When CsSbCl4 [P2/c] is calculated with vdW-DF3-opt2, the unit cell volume is 397.4 Å³ and the number of atoms in the cell is 12. When SrLu2S2H4 [I4/mmm] is calculated with DFT-PBEsol, the unit cell volume is 253.0 Å³ and the number of atoms in the cell is 18. We ran DFT-r2SCAN on PbGe2Se3 [P-3m1] and found that its unit cell volume (Z = 1) is 146.4 Å³ and its volume per atom is 24.41 Å³. When B1 SrSe is calculated with DFT-PBEsol, the unit cell volume is 238.8 Å³ and the number of formula units Z is 4.